Computed values

Calculations on AgBiMg2 (space group No. 123) with r2SCAN yield a width of the hyperbolic region of 0.00 eV and an interband ε_2 averaged over 800–2500 nm of 30.
With r2SCAN, we obtain for BGaH5NO9P2 (space group No. 14) an effective electron mass at 6° to the ab-plane normal of 0.48 m_0, a m_e* at 6° from a of 0.53 m_0 and a b-axis electron effective mass of 0.60 m_0.
Calculations on AgIn2LiS4 (space group No. 82) with r2SCAN yield an incompressibility of 48 GPa.
Calculations on PtCuSn2 (space group P-3m1) with r2SCAN (remark: metallic, and in good metals electrons carry most of the heat) yield a Pugh ratio (K/G) of 2.86, a v_l of 3.89 km s⁻¹, a shear sound velocity of 1.90 km s⁻¹, a mean sound speed of 2.13 km s⁻¹, a Debye temperature T_D of 236 K and a κ_L,min of 0.59 W/(m K).
With OFR2, we obtain for HgPb2SeTe2 (space group No. 139) (remark: doubtful: it includes the strain energy of another functional's geometry) an E_form of -0.3 eV/atom.
Calculations on Na2Cd(SO4)2·4H2O (space group No. 14) with r2SCAN yield a specific heat c_v at 298 K of 0.833 J/g·K.
With MACE-MPA-0 (machine-learned potential), we obtain for AlMn (space group No. 221) (+1.6% biaxial (110) strain at constant perpendicular cell length) a lowest zone-centre optic mode frequency (negative when imaginary) of 247.2 cm^-1.
With r2SCAN, we obtain for BaPrS6Sn2 (space group No. 26) a m_h* along a of 3.1 m_0, a hole mass parallel to the c-axis of 4.3 m_0 and an effective mass of holes in the b direction of 31 m_0.
With r2SCAN, we obtain for KAg2Be2F7 (space group R32) an occupation n_3p per K atom of 6.0, a potassium 3p band centre (filled states only, valence band top at zero) of -9.99 eV, an occupation n_4d per Ag atom of 9.9, a silver 4d band centre (filled states only, valence band top at zero) of -0.78 eV, an occupation n_2p per F atom of 5.7 and a fluorine 2p band centre (filled states only, valence band top at zero) of -2.77 eV.
With r²SCAN+U, we obtain for a (111)-oriented surface of cubic F6FeKRb2 (top layer a half layer of K, then Rb) a surface formation energy of 0.4 J/m2.
With r2SCAN, we obtain for a (010)-oriented surface of As12Ga23P11Si2 (space group No. 8) a surface formation energy of 0.8 J/m2.
With r²SCAN+rVV10, we obtain for La4SbTe2Se (space group P2/m) an atomic volume of 33 A^3/atom.